DFT results

Task: estimate the GGA-PBEsol result for a Hf(Zr) center (8-fold site) in Zr5Ge3N (space group No. 193) (dopant: Hf, 3.33%).
Answer: N(E) within ~0.4 eV of EF 0.448 states/eV per atom

Q: What does r²SCAN give for Pd8CuAuIn6 (space group No. 139)?
A: The N(E) within ~0.4 eV of EF is 0.330 states/eV per atom.

Task: estimate the HSE result for a neutral V(Pd) center (next to 6 Ag, 4 Pd and 2 Sn) in Pd6Ag5Sn (space group No. 10) (24-atom host supercell).
Answer: N(E) within ~0.4 eV of EF 0.219 states/eV per atom

Q: What does r²SCAN give for Ti2Ni (space group No. 63)?
A: The N(E) within ~0.4 eV of EF is 0.955 states/eV per atom.

Task: estimate the SCAN+rVV10 result for a neutral In(i) center in RuIn2 (space group No. 123) (24-atom host supercell).
Answer: N(E) within ~0.4 eV of EF 0.493 states/eV per atom

Q: What does MGGAC give for a neutral V(Ge) center in Ta2Mn3Ge (space group No. 166) (24-atom host supercell)?
A: The N(E) within ~0.4 eV of EF is 0.839 states/eV per atom, the spin polarization ratio near the Fermi energy is -9.67 %, the net μ_spin per cell is 22.97 Bohr magnetons and the maximum local spin moment is 2.732 Bohr magnetons.

Task: estimate the r²SCAN result for Sc2SbS (space group No. 12).
Answer: N(E) within ~0.4 eV of EF 0.451 states/eV per atom and highest zone-center phonon frequency of the computed cell 293.9 cm-1

Q: What does r²SCAN give for HfNb5Mn4Ru2 (space group I4mm) (close pair)?
A: The N(E) within ~0.4 eV of EF is 0.434 states/eV per atom and the pair interaction energy (negative = attractive) is -0.244 eV.